Calculated properties

- Na2Cu(OH)4 (sodium tetrahydroxocuprate) in Pna21, no. 33: r2SCAN mean on site force constant (Na) 62 N/m, mean on site force constant (Cu) 236 N/m, mean on site force constant (O) 357 N/m, mean on site force constant (H) 278 N/m
- MgHg$_2$CdS$_4$(110) slab in I-42m, no. 121, outermost layer Hg$_2$S$_2$, subsurface MgCdS$_2$, from the bulk band edges: HSE06 surface electron affinity 5.1 eV
- C$_{10}$H$_{18}$F$_6$N$_4$Si in P2$_1$/c, no. 14: r²SCAN+rVV10 electrons per atom (filled shells, N 2p) 3.1, band centre from the valence band top (filled shells, N 2p) -5.63 eV, electrons per atom (filled shells, H 1s) 0.7, band centre from the valence band top (filled shells, H 1s) -5.51 eV, electrons per atom (filled shells, Si 3p) 0.6, band centre from the valence band top (filled shells, Si 3p) -5.07 eV
- KTlCl$_2$(11-20) slab in R3m, no. 160, 8.7 Å film: r²SCAN+SOC surface ionization energy 5.9 eV